First-principles data

Calculations on CsGaH4 (Pnma) with r²SCAN yield an isochoric heat capacity (50 K) of 39.6 J/(mol K), an isochoric heat capacity (100 K) of 54.0 J/(mol K), an isochoric heat capacity (200 K) of 71.4 J/(mol K), an isochoric heat capacity (298 K) of 85.8 J/(mol K), an isochoric heat capacity (600 K) of 113.4 J/(mol K) and an isochoric heat capacity (1000 K) of 131.4 J/(mol K).
Calculations on Na2WTe4O12 (C2/c) with r²SCAN yield an isochoric heat capacity (50 K) of 80 J/(mol K), an isochoric heat capacity (100 K) of 182 J/(mol K), an isochoric heat capacity (200 K) of 308 J/(mol K), an isochoric heat capacity (298 K) of 372 J/(mol K), an isochoric heat capacity (600 K) of 441 J/(mol K) and an isochoric heat capacity (1000 K) of 462 J/(mol K).